Calculated properties

| Compound | Space group | Method | Result |
|---|---|---|---|
| tetragonal CaVNiP2 | No. 119 | r2SCAN meta-GGA | Vzz(P) -4.00 ×10²¹ V/m²; EFG asymmetry parameter η at the P site 0.28 |
| YThPd6 | P4/mmm | r2SCAN meta-GGA | Vzz(Y) -0.32 ×10²¹ V/m²; EFG asymmetry parameter η at the Y site 0.00 |
| tetragonal Li2Mg2RhPdZn2 | No. 115 | r2SCAN meta-GGA | Vzz(Pd) 0.78 ×10²¹ V/m²; EFG asymmetry parameter η at the Pd site 0.00; modulus of the palladium nuclear quadrupole coupling e²Qq/h 12.5 MHz; highest nuclear quadrupole resonance frequency of palladium 3.75 MHz; Vzz(Zn) -1.81 ×10²¹ V/m²; EFG asymmetry parameter η at the Zn site 0.88 |
| tetragonal Lu5Rh4Ge10 | No. 127 | r2SCAN meta-GGA | Vzz(Rh) -4.17 ×10²¹ V/m²; EFG asymmetry parameter η at the Rh site 0.66 |
| monoclinic SrGe3S4 | No. 6 | r2SCAN meta-GGA | Vzz(Sr) -5.04 ×10²¹ V/m²; EFG asymmetry parameter η at the Sr site 0.53; modulus of the strontium nuclear quadrupole coupling e²Qq/h 37.2 MHz; highest nuclear quadrupole resonance frequency of strontium 6.06 MHz |
| monoclinic CsMnInBr4 | No. 11 | r²SCAN+U+rVV10 | Vzz(Cs) 2.24 ×10²¹ V/m²; EFG asymmetry parameter η at the Cs site 0.50; modulus of the cesium nuclear quadrupole coupling e²Qq/h 0.186 MHz; highest nuclear quadrupole resonance frequency of cesium 0.039 MHz; Vzz(Mn) -1.70 ×10²¹ V/m²; EFG asymmetry parameter η at the Mn site 0.73 |
| trigonal YMnCrO6 | No. 163 | r²SCAN+U | Vzz(Cr) -8.31 ×10²¹ V/m²; EFG asymmetry parameter η at the Cr site 0.00; modulus of the chromium nuclear quadrupole coupling e²Qq/h 30.1 MHz; highest nuclear quadrupole resonance frequency of chromium 15.1 MHz; Vzz(O) -4.10 ×10²¹ V/m²; EFG asymmetry parameter η at the O site 0.44 |
| monoclinic Sr3NAt3 | No. 12 | r²SCAN+rVV10 | Vzz(N) 1.65 ×10²¹ V/m²; EFG asymmetry parameter η at the N site 0.27; modulus of the nitrogen nuclear quadrupole coupling e²Qq/h 0.815 MHz; highest nuclear quadrupole resonance frequency of nitrogen 0.666 MHz |
| rhombohedral Eu6ReO12 | No. 148 | r2SCAN meta-GGA | Vzz(Re) 10.7 ×10²¹ V/m²; EFG asymmetry parameter η at the Re site 0.00; modulus of the rhenium nuclear quadrupole coupling e²Qq/h 504 MHz; highest nuclear quadrupole resonance frequency of rhenium 151 MHz |
| cubic Cs2LiYAt6 | No. 225 | r²SCAN+rVV10 | Vzz(Cs) 0.00 ×10²¹ V/m²; Vzz(Li) 0.00 ×10²¹ V/m²; Vzz(Y) 0.00 ×10²¹ V/m²; Vzz(At) 37.3 ×10²¹ V/m²; EFG asymmetry parameter η at the At site 0.00 |
| triclinic Cs2Ru(NO)(C2O4)Cl3 | No. 2 | r2SCAN meta-GGA | Vzz(Ru) 3.31 ×10²¹ V/m²; EFG asymmetry parameter η at the Ru site 0.64; modulus of the ruthenium nuclear quadrupole coupling e²Qq/h 36.8 MHz; highest nuclear quadrupole resonance frequency of ruthenium 10.3 MHz; Vzz(N) -2.73 ×10²¹ V/m²; EFG asymmetry parameter η at the N site 0.14 |
| huntite-type terbium iron borate | - | r²SCAN+U | Vzz(Fe) -1.75 ×10²¹ V/m²; EFG asymmetry parameter η at the Fe site 0.23 |
| monoclinic tellurium trioxide | No. 12 | r²SCAN+rVV10 | Vzz(Te) 5.82 ×10²¹ V/m²; EFG asymmetry parameter η at the Te site 0.09 |
| rhombohedral ordered ScTe0.5Se0.5 | No. 166 | r2SCAN meta-GGA | Vzz(Sc) 0.14 ×10²¹ V/m²; EFG asymmetry parameter η at the Sc site 0.00; modulus of the scandium nuclear quadrupole coupling e²Qq/h 0.738 MHz; highest nuclear quadrupole resonance frequency of scandium 0.158 MHz; Vzz(Te) 5.27 ×10²¹ V/m²; EFG asymmetry parameter η at the Te site 0.00 |
| Pd2HfSb | P4/mmm | r2SCAN meta-GGA | Vzz(Pd) -7.85 ×10²¹ V/m²; EFG asymmetry parameter η at the Pd site 0.00; modulus of the palladium nuclear quadrupole coupling e²Qq/h 125 MHz; highest nuclear quadrupole resonance frequency of palladium 37.6 MHz; Vzz(Hf) 3.67 ×10²¹ V/m²; EFG asymmetry parameter η at the Hf site 0.00 |
| cubic Nb6SnTe | No. 200 | r2SCAN meta-GGA | Vzz(Nb) -4.52 ×10²¹ V/m²; EFG asymmetry parameter η at the Nb site 0.15; modulus of the niobium nuclear quadrupole coupling e²Qq/h 34.9 MHz; highest nuclear quadrupole resonance frequency of niobium 5.81 MHz; Vzz(Sn) 0.00 ×10²¹ V/m²; Vzz(Te) 0.00 ×10²¹ V/m² |